Pt2CoNi5 [Immm]
functional: MACE-MPA-0 (machine-learned potential)
cell volume V (16 atoms): 197.8 Å³

Al3Tl2P3S3 [Pm]
functional: GGA-PBEsol
cell volume: 257.3 Å³
number of atoms in the cell: 11
volume per atom: 23.39 Å³

ScAlTa2O8 [Cmmm]
functional: r²SCAN+rVV10
unit cell volume: 263.8 Å³
number of formula units Z: 2
volume per atom: 10.99 Å³

KZnAsO4 [C2]
functional: GGA-PBEsol
volume of the conventional unit cell (14 atoms): 239.9 Å³
volume per atom: 17.14 Å³

ScNbInC [P6_3mc]
functional: GGA-PBE
conventional cell volume: 135.8 Å³
number of atoms in the cell: 8

MgCdZnSe3 [P6_3mc]
functional: HSE
unit cell volume: 314.0 Å³
number of atoms in the cell: 12
volume per atom: 26.16 Å³

kesterite Ag2ZnGeS4 [I-4]
functional: GGA-PBEsol
unit-cell volume: 333.7 Å³
number of formula units Z: 2
volume per atom: 20.86 Å³

MnCl2 [Fm-3m]
functional: rev-vdW-DF2
remark: not the ground state
unit cell volume: 249.7 Å³
number of atoms in the cell: 12